Computed values

## RuLaSi3 in I4mm
r2SCAN meta-GGA results
unit cell volume (10 atoms): 181.1 Å³

## Ag6MgCa5 in Immm
r2SCAN meta-GGA results
cell volume V: 573.8 Å³
number of formula units Z: 2

## NiRb4O4 in C2/m
MACE-MPA-0 (machine-learned potential) results
unit cell volume: 403.6 Å³
number of atoms in the cell: 18
volume per atom: 22.42 Å³

## TiNi5Co in I4mm
GGA-PBEsol results
cell volume (Z = 2): 154.1 Å³
volume per atom: 11.00 Å³

## FeCuCs2Cl6 in I4/mmm
r2SCAN meta-GGA results
volume of the conventional unit cell: 516.4 Å³
number of formula units Z: 2

## AgNi2La2 in Immm
r²SCAN+rVV10 results
cell volume V: 207.7 Å³
number of formula units Z: 2
volume per atom: 20.77 Å³

## α-PbO2-type SnO2
GGA-PBE results
unit cell volume: 147.0 Å³
number of atoms in the cell: 12

## Nb3ZrTa8 in C2/m
r2SCAN meta-GGA results
unit cell volume (24 atoms): 441.7 Å³

## LiNa3S4 in P-6m2
PET-OMAD-S (machine-learned potential) results
unit-cell volume: 164.1 Å³
number of atoms in the cell: 8

## Ta5Bi3K8O24 in R3
HSE06 hybrid DFT results
unit cell volume (hexagonal axes): 1925 Å³
number of atoms in the cell: 120

## ZrHfO4 in Pc
PET-OMAD-S+D3(BJ) (machine-learned potential) results
unit-cell volume: 130.6 Å³
number of atoms in the cell: 12

## NiCu2O3 in Pmmn
MACE-MPA-0 (machine-learned potential) results
remark: not the ground state
volume of the conventional unit cell: 122.0 Å³
number of atoms in the cell: 12

## AlIn3Sb2Bi2 in Fmm2
PBE+D3(BJ) results
volume of the unit cell: 883.1 Å³
number of formula units Z: 4
volume per atom: 27.60 Å³

## Sn3Se2Te in P21/m
r2SCAN meta-GGA results
conventional cell volume (12 atoms): 349.9 Å³

## BaTa2F6 in P-31m
M06-SX results
unit cell volume (Z = 1): 134.9 Å³

## chalcopyrite-type SnZnP2
r²SCAN+rVV10 results
cell volume: 357.8 Å³
number of formula units Z: 4

## GaSiSn2Bi2 in Pm
HSE12s results
unit cell volume (Z = 1): 154.1 Å³

## Li2CN2 in I4/mmm
MACE-MPA-0 (machine-learned potential) results
unit-cell volume (10 atoms): 116.2 Å³

## KLaZr2O6 in Pmm2
SevenNet-0 (machine-learned potential) results
cell volume V (Z = 1): 147.9 Å³
volume per atom: 14.79 Å³

## trigonal Se in P3121
r²SCAN+rVV10 results
cell volume (3 atoms): 80.61 Å³

## La2O3 in R-3
r2SCAN meta-GGA results
unit cell volume (hexagonal axes, Z = 6): 566.4 Å³

## Th5N4H8 in R-3m
r2SCAN meta-GGA results
conventional cell volume (hexagonal axes): 680.9 Å³
number of atoms in the cell: 51

## Ir2ZnAl in P4/mmm
rev-vdW-DF2 results
unit cell volume (Z = 1): 54.58 Å³

## TaNb4N5 in Cm
PET-MAD-S 1.6 (machine-learned potential) results
volume of the unit cell: 218.1 Å³
number of formula units Z: 2
volume per atom: 10.90 Å³